r2SCAN run on NaLiTe in P4/nmm, (100) surface, 13.4 Å film finished: surface ionization energy = 4.76 eV
LDA run on ilmenite-type ZnSnO3 in R-3, (11-20) surface, 8.0 Å film finished: surface ionization energy = 7.35 eV
r²SCAN+rVV10 run on Al2SiS(110) surface in #122 finished: surface ionization energy = 5.34 eV
r2SCAN run on MoZn4In8Sn3P16 in P-4m2, (112) surface finished: surface ionization energy = 5.10 eV
r²SCAN+rVV10 run on Cd(OH)Cl in P63mc, (10-10) surface, ending in half a plane of O2H2 over CdCl, from the bulk band edges finished: surface ionization energy = 7.77 eV
HSE06 run on Pd2GeO6, sheet finished: ionization potential = 9.30 eV
r2SCAN run on Ba3SrRu2O9(010) surface in #15, top layer 2 Ba (out of Ba2Ru2), then 2 O, 2 O, 2 Ru (out of Ba2Ru2) and 4 O, from the bulk band edges finished: surface ionization energy = 3.41 eV
r2SCAN run on dysprosium hexacyanocobaltate(11-20) surface in #194, top layer 2 C, then 2 N and DyCoC2N2, from the bulk band edges (remark: 4f levels left out) finished: surface ionization energy = 6.67 eV
HSE06 run on BaCuScSeS2(100) surface in #63, top layer BaCuScSeS2, then BaCuScSeS2, from the bulk band edges finished: surface ionization energy = 4.33 eV
r2SCAN run on MgSe2O5 in Pbcn, (110) surface, ending in O over Mg, from the bulk band edges finished: surface ionization energy = 6.54 eV
HSE06 run on Ba3Ga10GeO20(100) surface in #12, top layer 2 O, then Ba, from the bulk band edges finished: surface ionization energy = 6.51 eV
r²SCAN+rVV10 run on C14H10AgN5O3S2(001) surface in #13, top layer H, then N, from the bulk band edges finished: surface ionization energy = 5.87 eV
HSE12 run on CaB2C2 in I4/mcm, (100) surface, 5.3 Å film finished: surface ionization energy = 5.27 eV
LDA run on In2ZrSe3 in P21/m, sheet, 2 layers finished: surface ionization energy = 4.23 eV
r2SCAN run on SrGa2Sb2O7 in R32, (0001) surface, ending in half a plane of Sr over 3 O, from the bulk band edges finished: surface ionization energy = 4.74 eV
r2SCAN run on pyrite-type magnesium fluoride(111) surface, top layer 3 F, then Mg4F2, from the bulk band edges finished: surface ionization energy = 9.93 eV
HSE06 run on Cs2Te2 in Pbam, (110) surface, ending in Cs over Te, from the bulk band edges finished: surface ionization energy = 2.70 eV
HSE06 run on BaNb8O14(110) surface in #55, top layer Nb, then 2 O, from the bulk band edges finished: surface ionization energy = 4.82 eV
HSE06 run on Pb2CdO2Cl2(20-3) surface in #12, top layer Pb, then O, Cl and O, from the bulk band edges finished: surface ionization energy = 6.18 eV
HSE06 run on Cd4TeSeS2(102) surface in #121, top layer Cd, then Cd2TeSeS2, from the bulk band edges finished: surface ionization energy = 6.19 eV
r2SCAN run on calcium metaniobate(10-11) surface in #147 finished: surface ionization energy = 7.52 eV
r²SCAN+rVV10 run on ordered Mg0.25Hg0.75Se(101) surface in #121, top layer half a layer of Hg, then Se and Hg, from the bulk band edges finished: surface ionization energy = 6.16 eV
r2SCAN run on TiSnO4(010) surface in #65, top layer O, then TiSnO2, from the bulk band edges finished: surface ionization energy = 7.50 eV
r2SCAN run on Ti3SnO8(001) surface in #71, top layer 2 O, then Ti3SnO4, from the bulk band edges finished: surface ionization energy = 7.30 eV
HSE06 run on AgIrF6 in R-3, (11-20) surface, ending in F over F, from the bulk band edges finished: surface ionization energy = 8.63 eV
r2SCAN run on Na3NiH5(100) surface in #63, top layer NaH, then NaNiH3, from the bulk band edges finished: surface ionization energy = 1.82 eV
r2SCAN run on La6Gd2O11(0001) surface in #164 finished: surface ionization energy = 3.91 eV
r2SCAN run on Sr3Ga4O9 in P-1, (001) surface, ending in GaO over O, from the bulk band edges finished: surface ionization energy = 6.27 eV
HSE06 run on ordered GaSb0.25As0.75(100) surface in #215, top layer half a layer of SbAs, then 2 Ga, from the bulk band edges finished: surface ionization energy = 5.16 eV
r²SCAN+rVV10 run on beta-mercury sulfide(100) surface in #216 finished: surface ionization energy = 5.77 eV [measured: HgS (phase not stated): surface ionisation energy 5.9 eV (photoelectric threshold)]
HSE06 run on chalcopyrite BeGeN2(101) surface, top layer half a layer of N, then Be, from the bulk band edges finished: surface ionization energy = 7.34 eV
HSE06 run on K2CdSiTe4, (100) surface slab, about 13 Å thick (on the ordered crystal's own axes), with S for the outermost Te finished: ionization potential = 5.68 eV